{"formula": "BaAl2Si2O8", "sg": "C2/c", "xc": "r²SCAN", "pressure derivative of the band gap [meV/GPa]": 53.2, "calculated change in band gap per unit volumetric strain [eV]": -4.78, "calculated V(∂Eg^dir/∂V) [eV]": -4.73, "hydrostatic bulk modulus [GPa]": 90.0}
{"formula": "(131) Ti₂Ge₃Si surface", "sg": "C222₁, #20", "xc": "r²SCAN", "specific surface energy [J/m^2]": 1.44}
{"formula": "AlGaP₂", "sg": "R3m, #160", "xc": "r²SCAN", "C11 [GPa]": 171, "C12 [GPa]": 53.1, "C13 [GPa]": 42.6, "C33 [GPa]": 182, "C44 [GPa]": 48.1, "C14 [GPa]": -14.8}
{"formula": "Ni2Pd4CuAg", "sg": "P4/mmm", "case": "double counting: fixed, bands: pbesol, kelvin: 600", "xc": "PBEsol+DMFT at 600 K with a fixed double counting, paramagnetic", "charge gap of the paramagnetic DMFT solution [eV]": 0.0, "maximum persistent local magnetic moment along one axis in the paramagnetic state (DMFT) [μB]": 0.70, "largest single-axis instantaneous local moment from dynamical mean-field theory [μB]": 1.07}
{"formula": "defect chalcopyrite cadmium aluminum sulfide", "sg": "I4̄, #82", "xc": "r2SCAN+rVV10, averaged at 300 K", "mean hole effective mass mh* [mₑ]": 2.79}
{"formula": "Sn₃S₄", "sg": "P2₁/c, #14", "xc": "r2SCAN+rVV10", "net magnetic moment μ [μ_B/atom]": 0.00}
{"formula": "Bi₃Zn₂Ba₄Sb", "sg": "Cm, #8", "xc": "GGA-PBEsol", "volume [Å3/atom]": 36.4}
{"formula": "Os₇Ra₂O₁₈", "sg": "P1̄, #2", "xc": "r²SCAN", "free-carrier plasma frequency [eV]": 1.10, "RMS Fermi velocity [×10⁵ m/s]": 1.36, "ρ0 × λ [×10⁻¹⁶ Ω m²]": 60.5, "minimum plasma frequency [eV]": 0.91, "Drude plasma energy (maximum over directions) [eV]": 1.33, "product of bulk resistivity and mean free path (ρ0λ) along the optimal axis [×10⁻¹⁶ Ω m²]": 43.7}
{"formula": "C₅H₂₂B₁₁NSn", "sg": "P1̄, #2", "xc": "r²SCAN", "band gap Eg neglecting spin-orbit coupling (r2SCAN) [eV]": 3.67}
{"formula": "Hf₃TeBr₇", "sg": "Cm, #8", "xc": "r2SCAN+rVV10", "mean atoms-in-molecules (AIM) basin volume for Hf [Å^3]": 14.7, "mean atoms-in-molecules (AIM) basin volume for Te [Å^3]": 39.8, "mean atoms-in-molecules (AIM) basin volume for Br [Å^3]": 34.6}
{"formula": "AlMgLa₃S₇", "sg": "P6₃, #173", "case": "N atom occupying a S lattice site, on the 2b lattice site, (x, y, z) = (1/3, 2/3, 0.78)", "xc": "r2SCAN with HSE06 band edges", "remark": "further charges may be stable", "number of unpaired electrons (q = 0)": 1, "number of unpaired electrons (q = -1)": 0.00}
{"formula": "cubic HgCsCl₃", "sg": "Pm3̄m, #221", "xc": "GGA-PBEsol", "lowest q = 0 optical phonon frequency ν_opt (minus sign if imaginary) [cm^-1]": 36.41}